Compound  Symmetry  Functional  Mean Bader charge (Au) [e]  Mean Bader charge (Al) [e]  Mean Bader charge (Bi) [e]
Au10Al2Bi  #69  DFT-r2SCAN  -0.50  2.10  0.83